With DFT-r2SCAN, we obtain for MgB2S4O16 in C2/c, no. 15 a calculated band gap of 7.2 eV.
With DFT-r2SCAN, we obtain for YPd2GeSi in I4mm, no. 107 a calculated band gap of 0.0 eV.
Calculations on CoI3 in C2/m, no. 12 with LDA+SOC yield a calculated band gap of 0.2 eV.
Calculations on BiGa2Al3As6 in P3m1, no. 156 with HISS yield a calculated band gap of 0.5 eV.